crystal & space group & method & convex hull distance ΔE$_{hull}$ [meV per atom] & energy of cohesion [eV per atom] & total DOS at the Fermi energy [per eV per atom] & bare electronic specific heat coefficient γ [mJ/(mol K²)] & crystal density [g cm⁻³] \\
\hline
Mo$_{2}$MnB$_{2}$ (molybdenum manganese boride) & P4/mbm, tetragonal & r²SCAN & 0.0 & 5.87 & 0.33 & 3.85 & 8.36 \\